TiTaRe3 [Fmm2]; MACE-MPA-0 (machine-learned potential); formation energy per atom: -0.15 eV per atom
Rb4SiO4 [P-1]; DFT (LDA); calculated band-gap energy: 2.45 eV
MgRuPtSn [Pmmm]; DFT-r2SCAN; single-crystal elastic constant C11: 205 GPa; single-crystal elastic constant C12: 151 GPa; single-crystal elastic constant C13: 132 GPa; single-crystal elastic constant C22: 283 GPa; single-crystal elastic constant C23: 94.2 GPa; single-crystal elastic constant C33: 259 GPa
TlCd3(CO3)4 [R32]; DFT-r2SCAN; occupation n_6s per Tl atom: 1.4; Tl 6s-band center vs. VBM (occupied states): -3.63 eV; occupation n_6p per Tl atom: 0.7; Tl 6p-band center vs. VBM (occupied states): -5.30 eV; occupation n_4d per Cd atom: 10; Cd 4d-band center vs. VBM (occupied states): -7.11 eV
NiIn2Se4 [P1], 300 K; r2SCAN+rVV10; median phonon MFP for thermal transport: 30 nm; median phonon group velocity (heat-carrying modes): 1.8 km/s; median lifetime of the phonons responsible for heat conduction: 15 ps
CaMg5Se6 [C2/m], (11-1) facet, Se-terminated, with 2 Mg beneath, from the bulk band edges; DFT-r2SCAN; surface ionization energy: 6.05 eV
TiAlGe [P4/nmm]; DFT-r2SCAN; volume: 16.6 Å³ per atom
Ba2P2TeO9 [P-1], free holes; r2SCAN with spin–orbit coupling; thermoelectric power (TEP) at 300 K with doping of 1e+18 per cubic centimetre: 686 μV K⁻¹; thermoelectric power (TEP) at 300 K with doping of 1e+19 per cubic centimetre: 487 μV K⁻¹; thermoelectric power (TEP) at 300 K with doping of 1e+20 per cubic centimetre: 289 μV K⁻¹; thermoelectric power (TEP) at 300 K with doping of 1e+21 per cubic centimetre: 89 μV K⁻¹
La4As2O3S6 [Iba2], (010) facet, terminated by half a plane of O, with LaS beneath, from the bulk band edges; DFT-r2SCAN; surface ionization energy: 5.36 eV
Tl3Ce2NdS6 [C2/m]; r2SCAN+rVV10 (remark: 4f levels left out); E_above_hull: 0.0 meV per atom; ρ_calc: 6.09 g cm⁻³; total magnetic moment without the Nd 4f contribution: 2 μB per formula unit
plutonium bismuthide (PuBi) [Fm-3m]; r2SCAN+rVV10; volume: 33.6 Å³ per atom
CaZn(SO4)2 [P-4n2]; DFT-HSE06; magnetic moment per atom: 0.00 Bohr magnetons per atom